{"compound": "PbCdSSe", "space_group": "P2/m", "method": "PBEsol", "cell volume (Z = 2) [Å³]": 192.7}
{"compound": "ZrNb2", "space_group": "Fmmm", "method": "PET-OMAD-S (machine-learned potential)", "cell volume [Å³]": 226.4, "number of formula units Z": 4}
{"compound": "Cu2ZnSnS2Se2", "space_group": "C2", "method": "HSE06", "cell volume [Å³]": 348.1, "number of atoms in the cell": 16, "volume per atom [Å³]": 21.76}
{"compound": "Hf2Zr3TaN6", "space_group": "C2/m", "method": "r2SCAN", "cell volume (Z = 2) [Å³]": 279.4}
{"compound": "zinc-blende GaBi", "space_group": "F-43m", "method": "PBE+D3", "cell volume [Å³]": 263.4, "number of formula units Z": 4}
{"compound": "BaAuInO4", "space_group": "P21/c", "method": "r2SCAN", "cell volume (Z = 4) [Å³]": 449.1}
{"compound": "Cu8AgAu", "space_group": "P2/m", "method": "HSE06", "cell volume (Z = 1) [Å³]": 134.0}
{"compound": "HgMg4SSe4", "space_group": "R3m", "method": "HSE06", "cell volume (hexagonal axes) [Å³]": 784.8, "number of formula units Z": 3}
{"compound": "BiSc2N3", "space_group": "Immm", "method": "SevenNet-l3i5 (machine-learned potential)", "cell volume (12 atoms) [Å³]": 158.6}
{"compound": "LuBiSe3", "space_group": "Cmc21", "method": "r2SCAN+rVV10", "cell volume (20 atoms) [Å³]": 556.2}
{"compound": "PbTiN2", "space_group": "P4/nmm", "method": "PBEsol", "cell volume [Å³]": 112.6, "number of formula units Z": 2, "volume per atom [Å³]": 14.07}
{"compound": "Tl2CdSnSe4", "space_group": "I-42m", "method": "MS2", "cell volume [Å³]": 447.7, "number of formula units Z": 2}